{"compound": "La4ON2", "space_group": "#166", "method": "r2SCAN+rVV10", "E_form [eV/atom]": -1.83}
{"compound": "SrLaIn4", "space_group": "Imm2", "method": "DFT-r2SCAN", "strontium electric field gradient (Vzz) [×10²¹ V/m²]": 0.94, "strontium electric field gradient (EFG) asymmetry parameter": 0.92, "absolute value of eQV_zz/h at the strontium nucleus [MHz]": 6.94, "highest ν_NQR(Sr) [MHz]": 1.07, "lanthanum electric field gradient (Vzz) [×10²¹ V/m²]": -1.89, "lanthanum electric field gradient (EFG) asymmetry parameter": 0.41}
{"compound": "Sr2AgZn7(001) surface", "space_group": "#115", "system": "top layer Sr, then Zn and 2 Zn", "method": "DFT-r2SCAN", "WF [eV]": 2.28}
{"compound": "Y2CoIrAl", "space_group": "#44", "method": "DFT-r2SCAN", "bulk modulus B0 [GPa]": 107}
{"compound": "C10H7BrN2", "space_group": "P21/c", "method": "r2SCAN+rVV10", "bromine electric field gradient (Vzz) [×10²¹ V/m²]": 72.3, "bromine electric field gradient (EFG) asymmetry parameter": 0.11, "absolute value of eQV_zz/h at the bromine nucleus [MHz]": 539, "highest ν_NQR(Br) [MHz]": 270}
{"compound": "Ba2Cu2HfS5", "space_group": "C2/m", "method": "r2SCAN with spin–orbit coupling", "remark": "The undoped crystal's own electrons and holes change the coefficient by 10 μV/K or more up to 10¹⁹ per cm³ at 600 K and up to 10²⁰ at 900 K, and the second set's often at heavier doping and lower temperature too. Those values, of which some even have their sign reversed, hang on the gap, and on giving electrons and holes the same relaxation time. r2SCAN usually makes a gap too narrow. HSE06 gives these bands a gap of 1.07 eV", "intrinsic conductivity per unit relaxation time (σ/τ) at room temperature [×10¹⁸ per Ω m s]": 0.00056, "intrinsic conductivity per unit relaxation time (σ/τ) at T = 600 K [×10¹⁸ per Ω m s]": 0.084, "intrinsic conductivity per unit relaxation time (σ/τ) at T = 900 K [×10¹⁸ per Ω m s]": 0.60}
{"compound": "Ba3Ga4O9", "space_group": "#2", "method": "DFT-r2SCAN", "electron–LO-phonon coupling constant αe": 2.43, "Eb (electron polaron) [meV]": 112, "electron effective mass including polaronic renormalisation [m_e]": 0.63, "Fröhlich polaron coupling constant for holes": 11.4, "effective LO phonon energy ħω_LO [meV]": 45}
{"compound": "Rb2Co(H2P2O7)2·2H2O", "space_group": "P-1", "method": "DFT-HSE06", "high-frequency relative permittivity": 2.28, "refractive index": 1.51, "birefringence Δn": 0.032, "below-bandgap Fresnel reflectance": 0.041, "electronic polarisability [Å³ per formula unit]": 26.5}
{"compound": "Sn5TeS4", "space_group": "#9", "method": "DFT-r2SCAN", "E_form [eV/atom]": -0.42}
{"compound": "Ba9Ga4", "space_group": "#87", "method": "DFT-r2SCAN", "magnetic moment per atom [μB/atom]": 0.04}
{"compound": "In4Sn4Bi", "space_group": "#139", "method": "DFT-r2SCAN", "unscreened intraband plasma energy [eV]": 7.74, "lowest bulk plasmon energy [eV]": 12.06, "plasmonic figure of merit −ε′/ε″ at 633 nm": 1.5, "solar absorptance of an opaque sample [%]": 14, "light transmittance τv of a 10 nm layer [%]": 11, "width of the hyperbolic region [eV]": 0.00}
{"compound": "Zr5Ru4In", "space_group": "#123", "method": "DFT-r2SCAN", "R at λ = 450 nm [%]": 49, "R at λ = 550 nm [%]": 52, "R at λ = 633 nm [%]": 56, "R at λ = 650 nm [%]": 56}
{"compound": "TiVWCr", "space_group": "F-43m", "method": "DFT-r2SCAN", "plasma frequency ωp [eV]": 4.35, "Fermi velocity vF (rms) [×10⁵ m/s]": 3.44, "ρ0λ product [×10⁻¹⁶ Ω m²]": 9.71}
{"compound": "lanthanum orthochromite", "space_group": "#221", "method": "r2SCAN+U", "electron occupation of the 2p subshell per oxygen atom": 4.9, "occupied O 2p band center relative to the valence band maximum [eV]": -3.59}
{"compound": "MnGe", "space_group": "P213", "system": "+1% biaxial strain in the (111) plane", "method": "DFT-r2SCAN", "remark": "doubtful", "E_strain [meV atom⁻¹]": 1.597, "mean in-plane stress σ∥ (positive = tensile) [GPa]": 1.705}
{"compound": "V5Au", "space_group": "#65", "method": "DFT-r2SCAN", "nearest-neighbour spacing d(V–V) [Å]": 2.47, "V–Au nearest-neighbor distance [Å]": 2.68}
{"compound": "MgAs2O6", "space_group": "P-31m", "method": "r2SCAN+U, scaled to measurement", "r2SCAN+U-derived photon energy of Mn(II) emission [eV]": 2.01}
{"compound": "La5GaSn2", "space_group": "#140", "method": "DFT-r2SCAN", "average QTAIM charge of La [e]": 1.09, "average QTAIM charge of Ga [e]": -1.62, "average QTAIM charge of Sn [e]": -1.93}
{"compound": "Lu3BiSb2O6", "space_group": "C2/m", "method": "DFT-PBEsol", "remark": "doubtful: the k-mesh, or the interpolation on it, may be too coarse", "average DOS within approximately ±0.4 eV of the Fermi level [states/eV per atom]": 0.184, "enthalpy of mixing ΔH_mix from the R-3m end members LuBiO2 and LuSbO2 [meV atom⁻¹]": -0.978}
{"compound": "Nb4W5", "space_group": "I4/mmm", "method": "DFT-r2SCAN", "electronic density of states N(EF) with SO coupling [per eV per atom]": 0.52, "cohesive energy Ec including the spin-orbit interaction [eV/atom]": 7.08}
{"compound": "Ca2SeAt2", "space_group": "#166", "method": "r2SCAN+rVV10", "astatine electric field gradient (Vzz) [×10²¹ V/m²]": 14.1, "astatine electric field gradient (EFG) asymmetry parameter": 0.00}
{"compound": "Na2InVF6", "space_group": "P1", "method": "r2SCAN+U shifted to the HSE06 gap", "refractive index at 589 nm in a direction 24° from the a axis": 1.61, "refractive index at 589 nm in a direction 7° from the b axis": 1.62, "n (λ = 589 nm, E nearly ⊥ ab)": 1.62}
{"compound": "Cd4TeSe3", "space_group": "#25", "system": "hole carriers", "method": "r2SCAN with spin–orbit coupling", "remark": "The undoped crystal's own electrons and holes change the coefficient by 10 μV/K or more up to 10¹⁸ per cm³ at 900 K, and the second set's often at heavier doping and lower temperature too. Those values hang on the gap, and on giving electrons and holes the same relaxation time. r2SCAN usually makes a gap too narrow. HSE06 gives these bands a gap of 1.16 eV", "S (600 K, doping 1e+18 cm⁻³) [μV K⁻¹]": 573, "S (600 K, doping 1e+19 cm⁻³) [μV K⁻¹]": 377, "S (600 K, doping 1e+20 cm⁻³) [μV K⁻¹]": 195, "S (600 K, doping 1e+21 cm⁻³) [μV K⁻¹]": 61}
{"compound": "BeTe (110)/GaP (110) heterojunction", "method": "r2SCAN+rVV10 with HSE06 band edges", "valence-band edge of BeTe above that of GaP [eV]": 0.34}
{"compound": "ZrAgZnSn", "space_group": "#47", "method": "DFT-r2SCAN", "ε′(633 nm)": 8.6, "Im(ε) at 633 nm": 19}
{"compound": "PbTi3O7(101) surface", "space_group": "#11", "system": "top layer O, then Ti, from the bulk band edges", "method": "DFT-r2SCAN", "surface IP [eV]": 6.34}
{"compound": "HfMn2Pt9", "space_group": "P4/mmm", "method": "DFT-r2SCAN", "hafnium electric field gradient (EFG) asymmetry parameter": 0.00, "manganese electric field gradient (Vzz) [×10²¹ V/m²]": 0.04, "manganese electric field gradient (EFG) asymmetry parameter": 0.00}
{"compound": "Al2AmTe4", "space_group": "P4/nbm", "method": "r2SCAN+rVV10", "electron occupation of the 3p subshell per aluminum atom": 1.8, "electron occupation of the 6d subshell per americium atom": 1.5, "electron occupation of the 5f subshell per americium atom": 7.0, "occupied Am 5f band center relative to the valence band maximum [eV]": -0.21, "electron occupation of the 5s subshell per tellurium atom": 1.7, "occupied Te 5s band center relative to the valence band maximum [eV]": -11.87}
{"compound": "GdAg2", "space_group": "#139", "method": "BLYP", "lattice constant a [Å]": 3.898, "unit-cell edge length c [Å]": 9.457, "observed": "a = 3.728, c = 9.296 Å (MoSi2 type, X-ray diffraction)"}
{"compound": "Li2HPSe4", "space_group": "P1", "method": "DFT-HSE06", "calculated direct band gap [eV]": 2.831}
{"compound": "tungsten monohydride", "space_group": "#194", "system": "(0001) in-plane biaxial strain of -3%", "method": "MACE-MPA-0 (machine-learned potential)", "softest optical mode frequency at q = 0 (negative if unstable) [cm⁻¹]": 111.5}
{"compound": "ZrInBi", "space_group": "#129", "method": "r2SCAN+rVV10", "bulk modulus B0 [GPa]": 61}